Computed values

formula, symmetry, case, theory, remark, result
La4Si2Sb, I-42d, -, r²SCAN, -, bare plasma frequency ωpl 1.74 eV; Fermi velocity vF (rms) 1.92 ×10⁵ m/s; product of resistivity and mean free path 34.2 ×10⁻¹⁶ Ω m²; lowest free-carrier plasma energy 1.35 eV; maximum plasma energy ħω_p 2.33 eV; ρλ product along the best axis 20.6 ×10⁻¹⁶ Ω m²
Na3Bi2NpS6, #12, -, r²SCAN shifted to the HSE06 gap, -, refractive index at 589 nm normal to the ab plane 2.60; refractive index at 589 nm for light polarized at 20° to a 2.81; RI at 589 nm (vibration direction 20° from b) 2.81
Ti3RhC2, P63/mmc, -, r²SCAN, -, bare intraband plasma frequency ħω_p 3.80 eV; smallest principal Drude plasma energy ħω_p 2.54 eV; lowest plasmon energy 11.66 eV; −ε′/ε″ (633 nm) 0.05; solar absorptance αs (opaque) 43 %; T_vis of a 10 nm film 24 %
LiCuO, I4/mmm, -, r²SCAN+SOC, "The undoped crystal's own electrons and holes change the coefficient by 10 μV/K or more up to 10¹⁸ per cm³ at 900 K, and the second set's often at heavier doping and lower temperature too. Those values hang on the gap, and on giving electrons and holes the same relaxation time. r2SCAN usually makes a gap too narrow. HSE06 gives these bands a gap of 2.29 eV", intrinsic σ/τ at 900 K 0.0012 ×10¹⁸ per Ω m s
CsTaH2Cl8, P-1, -, r²SCAN+rVV10, -, energy above the hull (EAH) 10 meV atom⁻¹; cohesive energy per atom 3.51 eV per atom; density 3.31 g/cc; SOC-corrected formation energy -1.483 eV per atom
Li4CoCrO6, #5, -, r²SCAN+SOC, -, orbital moment μL of Co for b-axis magnetisation 0.045 μB; orbital moment μL of Cr for b-axis magnetisation -0.040 μB; local orbital moment on Co with [0.53 0 1] as the spin quantisation axis 0.039 μB; local orbital moment on Cr with [0.53 0 1] as the spin quantisation axis -0.035 μB
(110) Ti2WAl surface, #123, 9.1 Å film, LDA, -, work function 4.77 eV
CrV2Te6, #12, -, r²SCAN+rVV10, -, logarithmic derivative of the magnetic moment with respect to volume 0.55; inverse volume compressibility 33.4 GPa
Ca4CeN4, #12, -, r²SCAN+SOC, -, valence-band spin splitting 0.00 meV; valence-band spin-splitting coefficient α 0.00 eV Å; energy separation of the spin-split conduction bands 0.00 meV; CB spin-splitting coefficient α 0.00 eV Å
4H-SiC, P63mc, interstitial W, DD-RSH-CAM, -, emission FWHM at 300 K for electron capture in charge state +2 0.47 eV
Sn5Te6, #12, -, r²SCAN+rVV10, -, stiffness coefficient c46 9.7 GPa
W4B3, C2/m, -, GGA-PBEsol, -, compression modulus 332 GPa
amorphous Si17S83, -, -, r²SCAN+D3, a learned potential made the glass, per-atom formation energy -0.290 eV per atom
Sr2(O2)F2, #12, free carriers (electrons), HSE06+SOC, -, "S (300 K, doping 1e+18 cm⁻³) -596 μV/K; S (300 K, doping 1e+19 cm⁻³) -399 μV/K; S (300 K, doping 1e+20 cm⁻³) -212 μV/K; S (300 K, doping 1e+21 cm⁻³) -80 μV/K"
CoAl4, #65, -, r²SCAN, -, rigidity modulus 75 GPa; modulus of elasticity in tension 185 GPa
huntite-type yttrium gallium borate, -, at 300 K, r²SCAN, -, phonon thermal conductivity along the a axis 4.4 W/m-K; κ_lat (b axis) 4.4 W/m-K; LTC along the c-axis 6.5 W/m-K